DFT results

* BaCu2(PO4)2 (space group P-1): r²SCAN single-crystal elastic constant C11 92.5 GPa, single-crystal elastic constant C12 23.2 GPa, single-crystal elastic constant C13 47.2 GPa, single-crystal elastic constant C22 96.6 GPa, single-crystal elastic constant C23 42.9 GPa, single-crystal elastic constant C33 128 GPa
* Pd5Au5In2 (space group C2/m): r²SCAN In-site Vzz 3.52 ×10²¹ V/m², electric field gradient asymmetry η at the indium nucleus 0.14, absolute value of the nuclear quadrupole coupling constant of indium 65.7 MHz, highest-frequency In NQR line 10.9 MHz
* KGeON (space group Pca2_1), n-type carriers: r2SCAN + spin-orbit coupling highest power factor normalised by the relaxation time at 300 K 2.6 ×10¹⁰ W/(m K² s), highest power factor normalised by the relaxation time at 600 K 7.1 ×10¹⁰ W/(m K² s), highest power factor normalised by the relaxation time at 900 K 13 ×10¹⁰ W/(m K² s)
* antiperovskite Mn3PtN (space group Pm-3m): revTPSS (remark: not the ground state) electronic DOS in a window of about ±0.2 eV centered on the Fermi energy 0.761 states/eV per atom, spin polarization near the Fermi level 33.34 %, largest atomic spin magnetic moment 3.189 μB
* Fd-3m La2Sn2O7(100) on F-43m AlP(100): r2SCAN+rVV10 minimum interfacial distance 1.81 Å
* Cs2PbCrCl6 (space group Fm-3m), alternating spin-up and spin-down (001) planes: HSE magnetization M 0.00 μB/atom
* FeBr2·4H2O (space group P2_1/c): r2SCAN+U+rVV10 magnetization M 0.27 μB/atom
* Rb6InP3S14 (space group C2/c), H_i: r2SCAN+rVV10 with HSE06 band edges zero-phonon line for hole capture in charge state 0 1.79 eV, Franck–Condon shift for hole capture at charge 0 1.47 eV